monoclinic FePdGe2 (iron palladium germanide) in #11 was studied in r2SCAN meta-GGA, where its enthalpy of formation equals -0.2 eV atom⁻¹.
rhombohedral RbOsF6 (rubidium osmium fluoride) in #166 was studied in r2SCAN shifted to the HSE06 gap, where its energy at which direct absorption first reaches 1 per micrometre equals 3.83 eV, its calculated absorption threshold measured from the band-gap energy equals 0.00 eV, its energy at which direct absorption first reaches 10 per micrometre equals 3.86 eV, its direct optical absorption coefficient α at λ = 589 nm equals 0.00 per μm and its ideal PCE at 0.5 μm absorber thickness (direct transitions only) equals 0.1 %.
orthorhombic BFe3O6 in #62 was studied in r2SCAN+U, where its rms atomic displacement of iron per Cartesian direction at 298 K equals 0.064 Å, its rms atomic displacement of boron per Cartesian direction at 298 K equals 0.064 Å and its rms atomic displacement of oxygen per Cartesian direction at 298 K equals 0.069 Å.
Within r2SCAN+rVV10, hexagonal ordered W0.5Mo0.5Te2 in #187 (at 600 K) is found to have a median mean free path (MFP) of heat-conducting phonons of 53 nm, a median group velocity vg of the heat carriers of 2.1 km s⁻¹ and a median lifetime of heat-carrying phonons of 21 ps.
Holes in monoclinic MgBe2Se3 (magnesium beryllium selenide) in #9 was studied in r2SCAN + spin-orbit coupling, where its 300 K Seebeck coefficient when doped to 1e+18 carriers per cubic centimeter equals 505 μV/K, its 300 K Seebeck coefficient when doped to 1e+19 carriers per cubic centimeter equals 314 μV/K, its 300 K Seebeck coefficient when doped to 1e+20 carriers per cubic centimeter equals 155 μV/K and its 300 K Seebeck coefficient when doped to 1e+21 carriers per cubic centimeter equals 54 μV/K.
Within r2SCAN meta-GGA, Pd5Si3 in C2/c is found to have a lightness (L*) of 78, a colour parameter a* of 1, a CIE b* of 6 and a C* of 6.
Within r2SCAN meta-GGA, CrNbN in P4/nmm is found to have an unscreened plasma energy of the conduction electrons of 4.79 eV, a lowest principal unscreened plasma frequency of 0.83 eV, an energy of the lowest plasmon mode of 17.41 eV, a fraction of incident sunlight absorbed by an opaque specimen of 45 %, a fraction of daylight transmitted by a 10-nm-thick film of 20 % and a spectral width of the hyperbolic regime of 0.19 eV.
An O self-interstitial in monoclinic SrBi2O4 (strontium bismuth oxide) in #12 was studied in r2SCAN+rVV10 with HSE06 band edges, where its transition level ε(2+/0) measured from the VBM equals 0.81 eV, its transition level ε(2+/0) measured down from the CBM equals 2.92 eV, its transition level ε(0/1-) measured from the VBM equals 1.90 eV, its transition level ε(1-/2-) measured from the VBM equals 2.15 eV and its transition level ε(1-/2-) measured down from the CBM equals 1.58 eV.
Within r2SCAN+rVV10, Ba2Zn2P3 in C2/m is found to have a compression modulus of 54 GPa.
rhombohedral Al4CdP4S in #160 was studied in MACE-MPA-0 (machine-learned potential), where its enthalpy of formation equals -0.6 eV atom⁻¹.
Within r2SCAN+U, rhombohedral B2CoGaO6 in #148 is found to have an electron effective mass mn* (density of states) of 20 m_0, a Nc at 300 K of 2.3e+21 cm^-3, an energy separation between the two lowest conduction bands of 0.02 eV, a hole effective mass mh* of 2.3 m_0, a hole DOS mass mdh of 9.7 m_0 and a NV (300 K) of 7.6e+20 cm^-3.
Within r2SCAN meta-GGA, Sb5O6(PO4) in P212121 is found to have an enthalpy of formation of -1.6 eV atom⁻¹.